Simulation summary

We ran r2SCAN on La₂Pd₆In [P3̄m1, #164] and found that its energy above hull (E_hull) is 39 meV/atom, its E_coh per atom is 4.66 eV/atom, its N(EF) is 0.29 per eV per atom, its Sommerfeld parameter γ from the bare DOS at EF is 6.12 mJ/(mol K²) and its D_calc is 9.48 g/cm3.
When Ca₂HfWO₆ [P2₁/c, #14] is calculated with r2SCAN+U, the 50 K vibrational entropy is 12 J/(mol K), the 100 K vibrational entropy is 50 J/(mol K), the 200 K vibrational entropy is 137 J/(mol K), the 298 K vibrational entropy is 210 J/(mol K), the 600 K vibrational entropy is 363 J/(mol K) and the 1000 K vibrational entropy is 485 J/(mol K).
When amorphous Fe65Hf19B16 is calculated with r2SCAN (remark: a learned potential made the glass), the phonon entropy Sph (T = 300 K) is 3.46 k_B per atom and the vibrational zero-point energy is 43.2 meV/atom.
We ran r2SCAN+rVV10 on Sr₂Sn₂Bi [P4/mbm, #127] and found that its energy above hull (E_hull) is 57 meV/atom, its E_coh per atom is 3.40 eV/atom, its N(EF) is 0.26 per eV per atom, its Sommerfeld parameter γ from the bare DOS at EF is 3.10 mJ/(mol K²), its D_calc is 6.24 g/cm3 and its ΔHf (incl. SOC) is -0.725 eV/atom.
When Nb₃VO₆ [P6₃22, #182] is calculated with PBEsol+DMFT, the electronic specific heat coefficient is 23.78 mJ/(mol K²).
When La₆AsP₃Se₂ [C2/m, #12] is calculated with r2SCAN+rVV10, the energy above hull (E_hull) is 0.0 meV/atom, the E_coh per atom is 5.75 eV/atom, the N(EF) is 0.32 per eV per atom, the Sommerfeld parameter γ from the bare DOS at EF is 9.1 mJ/(mol K²) and the D_calc is 5.72 g/cm3.
We ran r2SCAN on AgIn2 with Pb on 6 of 16 In sites and found that its relative formation volume is -2.55 %, its enthalpy of formation is -0.00632 eV/atom and its energy relative to competing phases is 0.029 eV/atom.
We ran PET-OMat, harmonic, at constant volume, on a structure that the potential relaxed and DFT didn't on CuRuO3 [P2/m] and found that its MLIP harmonic CV(298 K) is 95.5 J/(mol K).
We ran PBEsol+DMFT on GdTi2Ir2 [I4/mmm] and found that its electronic specific heat coefficient is 12.645 mJ/(mol K²).
When La2YAs2 [P4/mbm] is calculated with r2SCAN+rVV10, the energy above hull (E_hull) is 24 meV/atom, the E_coh per atom is 5.23 eV/atom, the N(EF) is 0.76 per eV per atom, the Sommerfeld parameter γ from the bare DOS at EF is 8.95 mJ/(mol K²) and the D_calc is 6.33 g/cm3.
We ran r2SCAN on MgPt3(SO4)6 [R3] and found that its isochoric heat capacity CV at T = 50 K is 99 J/(mol K), its isochoric heat capacity CV at T = 100 K is 235 J/(mol K), its isochoric heat capacity CV at T = 200 K is 418 J/(mol K), its isochoric heat capacity CV at T = 298 K is 541 J/(mol K), its isochoric heat capacity CV at T = 600 K is 724 J/(mol K) and its isochoric heat capacity CV at T = 1000 K is 796 J/(mol K).
When Be₄SiO₆ [C222, #21] is calculated with r2SCAN, quasi-harmonic to first order, at constant pressure, with the electrons' part, if any, the heat capacity at constant pressure at 300 K (r2SCAN) is 147 J/(mol K).
We ran r2SCAN on YCu₄Au₈ [I4/mmm, #139] and found that its energy above hull (E_hull) is 0.0 meV/atom, its E_coh per atom is 3.90 eV/atom, its N(EF) is 0.29 per eV per atom, its Sommerfeld parameter γ from the bare DOS at EF is 9.0 mJ/(mol K²), its D_calc is 14.74 g/cm3 and its ΔHf (incl. SOC) is -0.284 eV/atom.
When CaMg₂WN₄ [Pmn2₁, #31] is calculated with r2SCAN, the isochoric heat capacity CV at T = 50 K is 18.4 J/(mol K), the isochoric heat capacity CV at T = 100 K is 53.6 J/(mol K), the isochoric heat capacity CV at T = 200 K is 112.0 J/(mol K), the isochoric heat capacity CV at T = 298 K is 144.8 J/(mol K), the isochoric heat capacity CV at T = 600 K is 181.6 J/(mol K) and the isochoric heat capacity CV at T = 1000 K is 192.8 J/(mol K).
We ran PBEsol+DMFT on RhPtAs [F-43m] and found that its electronic specific heat coefficient is 6.546 mJ/(mol K²).
When Pd₆AgGa [P4/mmm, #123] is calculated with r2SCAN, the energy above hull (E_hull) is 41 meV/atom, the E_coh per atom is 4.03 eV/atom, the N(EF) is 0.91 per eV per atom, the Sommerfeld parameter γ from the bare DOS at EF is 17.20 mJ/(mol K²) and the D_calc is 11.25 g/cm3.